Simulation summary

We ran r2SCAN+rVV10 on CaCsIBr2 (I4/mcm) and found that its Cs 5p PDOS per atom integrated over occupied states is 6.0, its occupied Cs 5p band centre relative to the VBM is -6.63 eV, its I 5p PDOS per atom integrated over occupied states is 5.7, its occupied I 5p band centre relative to the VBM is -0.77 eV, its Br 4p PDOS per atom integrated over occupied states is 5.8 and its occupied Br 4p band centre relative to the VBM is -1.14 eV.
We ran r²SCAN on AlNi5Sc2B2 (P4/mbm) and found that its mean imaginary dielectric constant ε₂ due to interband transitions at wavelengths of 800 to 2500 nm is 29.
We ran r²SCAN on CuMnLaGe2 (I-4m2) and found that its La 5d PDOS at EF (states/eV/La atom) is 0.54, its La 4f PDOS at EF (states/eV/La atom) is 0.083, its Mn 3d PDOS at EF (states/eV/Mn atom) is 0.49, its Cu 3d PDOS at EF (states/eV/Cu atom) is 0.12, its Ge 4s PDOS at EF (states/eV/Ge atom) is 0.028 and its Ge 4p PDOS at EF (states/eV/Ge atom) is 0.25.
We ran r²SCAN on Pd8SiBi2 (C2/m) and found that its E_f is -0.33 eV/atom.
When Si on V's site in Bi4V2O11 (P-1) is calculated with r2SCAN with HSE06 band edges (remark: further charges may be stable), the zero-phonon line for electron capture in charge state 0 is 2.55 eV, the Franck–Condon shift for electron capture at charge 0 is 1.34 eV, the avg. phonon energy (e⁻ capture at q = 0) is 53 meV, the lower bound on the Huang–Rhys factor S for electron capture in charge state 0 is 25.1, the configuration-coordinate crossing-point barrier for electron capture by the 0 charge state is 0.27 eV and the peak emission energy Eem for electron capture at charge 0 (if radiative) is 1.21 eV.
When the In2ZnZr3(103) surface (P4/mmm) (outermost layer Zr, subsurface ZrZnIn2) is calculated with r²SCAN, the surface energy is 1.46 J/m².
We ran r2SCAN with HSE06 band edges on Rh on Si's site in α-Si3N4 (P31c) (site 6c at 0.08 0.51 0) and found that its zero-phonon line for electron capture in charge state 0 is 3.26 eV, its Franck–Condon shift for electron capture at charge 0 is 0.69 eV, its avg. phonon energy (e⁻ capture at q = 0) is 99 meV, its lower bound on the Huang–Rhys factor S for electron capture in charge state 0 is 7.0, its configuration-coordinate crossing-point barrier for electron capture by the 0 charge state is 2.41 eV and its peak emission energy Eem for electron capture at charge 0 (if radiative) is 2.57 eV.
When the (001) surface of Sr2TiGeO6 (P4/mmm) is calculated with r²SCAN, the surface energy is 1.17 J/m².
When AlGa2InAs4 (P3m1) is calculated with GGA-PBEsol, the lowest optical-branch frequency at the BZ center (negative for an imaginary mode) is 39.21 cm⁻¹, the κl,avg (300 K) is 16.15 W/mK, the phonon thermal conductivity κph in the plane normal to c at 300 K is 18.52 W/mK and the directionally averaged lattice thermal conductivity at 300 K without isotope scattering is 16.27 W/mK.
We ran PET-OMat-S (machine-learned potential) on BiLuRb2S4 (P2/m) (at 4 GPa) and found that its lowest optical-branch frequency at the BZ center (negative for an imaginary mode) is 55.52 cm⁻¹.
When LaSrKCl6 (P-31c) is calculated with r2SCAN+rVV10, the EFG tensor eigenvalue Vzz for Cl is -2.65 ×10²¹ V/m², the asymmetry parameter of the electric field gradient at Cl is 0.40, the Cl NQCC (absolute value) is 5.23 MHz and the highest Cl NQR frequency is 2.69 MHz.
When Pt2CoZr (P4/mmm) is calculated with r²SCAN, the mean imaginary dielectric constant ε₂ due to interband transitions at wavelengths of 800 to 2500 nm is 27.
We ran PBEsol+DMFT on CoHf2Si2 (C2/m) and found that its highest long-lived on-site d-electron moment in the paramagnetic (PM) phase is 0.197 μB, its largest equal-time local magnetic moment of any d shell is 1.380 μB and its QP mass enhancement is 1.188.
When SrGeO3 (Pm-3m) is calculated with PBE+D3, the E_f is -2.30 eV/atom.
When Al17Gd12Si3O45N3 (P1) is calculated with r2SCAN+U ΔSCF, scaled to measurement, the predicted lowest Ce³⁺ 4f → 5d excitation energy is 1.73 eV.
We ran r²SCAN on Sc6SbP2Se3 (C2/m) and found that its DOS at EF with SOC is 0.37 per eV per atom.
When diffusion of interstitial gold in wurtzite AlN (charge state +1) is calculated with CCSD(T) embedded in RPA+ (remark: r2SCAN's value in the smaller cell, where this and the later corrections are taken, differs from the larger cell's by 0.26 eV; this method missed its lab check), the migration energy within the (0 0 1) plane is 1.20 eV.
We ran r²SCAN on Ti3Sb (Cmcm) and found that its E_f is -0.42 eV/atom.
We ran SevenNet-l3i5+D3(BJ) (machine-learned potential) on Al2In3As5 (R3m) (at 4 GPa) and found that its lowest optical-branch frequency at the BZ center (negative for an imaginary mode) is 24.74 cm⁻¹.
We ran r2SCAN+rVV10 on HfCs2F6 (P-3m1) and found that its theoretical Eg is 8.24 eV.
We ran HSE on Ra4CaCu2O9C (Amm2) and found that its theoretical Eg (direct) is 2.22 eV, its theoretical band gap in the presence of spin-orbit coupling is 1.91 eV and its theoretical smallest same-k valence-to-conduction gap with SOC is 2.19 eV.
We ran r2SCAN+rVV10 on Pb2SrS3 (Immm) and found that its hole effective mass along b is 0.19 m_e, its hole effective mass along the a axis is 0.40 m_e and its c-axis hole mass mh,c is 0.52 m_e.
We ran TPSS on a neutral H_i center in ZrAgYS4 (Imma) (28-atom cell, from the pure elements) (remark: doubtful: it includes the strain energy of another functional's geometry) and found that its formation energy is 1.03 eV.
When Ti4C3Sb (P63/mmc) is calculated with r²SCAN, the E_f is -0.88 eV/atom.